Computed values

- Li2BeSiO4 (#121): r2SCAN density 2.76 g cm⁻³, formation energy ΔEcp relative to the most competing phases 84 meV per atom, cohesive energy per atom 5.60 eV per atom; vs experiment: Li2BeSiO4 (liberite, Pc): density = 2.688 g/cm³
- Cs4HgTeF4 (#156): r2SCAN density 5.28 g cm⁻³, formation energy ΔEcp relative to the most competing phases 33 meV per atom, cohesive energy per atom 3.18 eV per atom
- Rb2O (#164): rev-vdW-DF2 density 3.45 g cm⁻³; vs experiment: Rb2O (Fm-3m): density = 4 g/cm³
- Lu4P2S3 (#8): r2SCAN density 6.87 g cm⁻³, formation energy ΔEcp relative to the most competing phases 33 meV per atom, cohesive energy per atom 5.72 eV per atom
- AsPSe3 (#160): r2SCAN+rVV10 density 5.17 g cm⁻³, formation energy ΔEcp relative to the most competing phases 99 meV per atom, cohesive energy per atom 2.95 eV per atom
- P4O9 (Pm): r2SCAN density 2.79 g cm⁻³, formation energy ΔEcp relative to the most competing phases 51 meV per atom, cohesive energy per atom 5.01 eV per atom
- KVTe2 (P-3m1): PBE density 4.77 g cm⁻³, formation energy ΔEcp relative to the most competing phases 21 meV per atom, cohesive energy per atom 3.35 eV per atom, electronic density of states at the Fermi level N(EF) 1.20 per eV per atom
- LiNbO3-type ZnSnO3: r2SCAN density 6.86 g cm⁻³, formation energy ΔEcp relative to the most competing phases 32 meV per atom, cohesive energy per atom 4.39 eV per atom
- CoGeAsO6 (#102), spin-paired calculation: PBE density 5.93 g cm⁻³, cohesive energy per atom 4.61 eV per atom
- TlTaBr6 (#216): r2SCAN+rVV10 density 5.26 g cm⁻³, formation energy ΔEcp relative to the most competing phases 29 meV per atom, cohesive energy per atom 3.47 eV per atom
- delafossite CuInO2 (#166): r2SCAN density 6.38 g cm⁻³
- Tl7CuF9 (#12): r2SCAN density 8.01 g cm⁻³, cohesive energy per atom 3.37 eV per atom
- monoclinic CsSnCl3: r2SCAN+rVV10 density 3.59 g cm⁻³, formation energy ΔEcp relative to the most competing phases -19 meV per atom, cohesive energy per atom 3.36 eV per atom; vs experiment: density = 3.45 g/cm³ (monoclinic, single crystal, directly measured density)
- CaTiN2 (P4/nmm): r2SCAN density 3.58 g cm⁻³, formation energy ΔEcp relative to the most competing phases -92 meV per atom, cohesive energy per atom 5.73 eV per atom
- EuRe4Si2 (#65): PBE density 13.17 g cm⁻³, formation energy ΔEcp relative to the most competing phases -33 meV per atom, cohesive energy per atom 6.39 eV per atom, electronic density of states at the Fermi level N(EF) 0.80 per eV per atom
- B2AlN3 (#119): PBEsol density 3.447 g cm⁻³, nearest-neighbor distance averaged over all atoms 1.645 Å, lattice parameter a 2.707 Å, unit cell dimension c 11.92 Å, mean distance d_avg of the 4 nearest atoms from the B site 1.611 Å
- IrSi3P3 (Cm): r2SCAN+rVV10 density 5.28 g cm⁻³, formation energy ΔEcp relative to the most competing phases -111 meV per atom, cohesive energy per atom 5.20 eV per atom
- NpGa2 (#212): r2SCAN density 9.15 g cm⁻³, formation energy ΔEcp relative to the most competing phases 200 meV per atom, cohesive energy per atom 3.70 eV per atom, electronic density of states at the Fermi level N(EF) 0.51 per eV per atom
- FePS (#14): r2SCAN density 4.99 g cm⁻³, formation energy ΔEcp relative to the most competing phases -22 meV per atom, cohesive energy per atom 4.17 eV per atom; vs experiment: density = 4.84 g/cm³ (arsenopyrite type, 298 K, X-ray density)
- EuSi3 (#119): r2SCAN density 4.79 g cm⁻³, formation energy ΔEcp relative to the most competing phases 236 meV per atom, cohesive energy per atom 4.24 eV per atom, electronic density of states at the Fermi level N(EF) 0.37 per eV per atom
- KHg(CN)2I (#63): r2SCAN+rVV10 density 4.15 g cm⁻³, formation energy ΔEcp relative to the most competing phases 368 meV per atom, cohesive energy per atom 4.15 eV per atom
- WC-type MoN (P-6m2): r2SCAN density 9.06 g cm⁻³, cohesive energy per atom 5.62 eV per atom, electronic density of states at the Fermi level N(EF) 0.53 per eV per atom; vs experiment: MoN (hexagonal): density = 9.18 g/cm³ (theoretical density)
- Cs2BiInF6 (Fm-3m): r2SCAN density 5.12 g cm⁻³, cohesive energy per atom 3.70 eV per atom
- ZrAuGa (#187): PBE density 10.53 g cm⁻³, formation energy ΔEcp relative to the most competing phases -28 meV per atom, cohesive energy per atom 4.57 eV per atom, electronic density of states at the Fermi level N(EF) 0.36 per eV per atom